First-principles data

In3AlAsSb3 [P3m1] by mBEEF → unit cell volume 255.6 Å³, number of formula units Z 1, volume per atom 31.95 Å³
Ni4N [Pm-3m] by r2SCAN meta-GGA → volume of the unit cell 50.60 Å³, number of formula units Z 1
Zn2SnTe3Se [Cm] by HISS+SOC → cell volume V 424.9 Å³, number of atoms in the cell 14, volume per atom 30.35 Å³
Ga2InBiO6 [#146] by SevenNet-l3i5 (machine-learned potential) → volume of the conventional unit cell (hexagonal axes, Z = 3) 370.4 Å³
PtBr3I [#12] by HSE06+D3(BJ) → cell volume V 539.4 Å³, number of atoms in the cell 20
LaGeNbSe5 [Pnma] by r²SCAN+rVV10 → unit-cell volume (64 atoms) 1585 Å³
BiSc2Te [#57] by r2SCAN meta-GGA → unit cell volume 428.2 Å³, number of formula units Z 4, volume per atom 26.76 Å³
MgRhSi [P-62m] by r2SCAN meta-GGA → volume of the unit cell 136.2 Å³, number of formula units Z 3
anatase-type SnO2 by PET-OMat-S (machine-learned potential) → cell volume (12 atoms) 170.4 Å³
Mg14ScY [#123] by r2SCAN meta-GGA → cell volume V 370.9 Å³, number of formula units Z 1
alpha-TiCl3 [R-3] by DFT-LDA → cell volume (hexagonal axes) 491.1 Å³, number of atoms in the cell 24
Re2O7 [#19] by PBE+D3 (remark: D3 may have made this false) → cell volume V 1075 Å³, number of atoms in the cell 72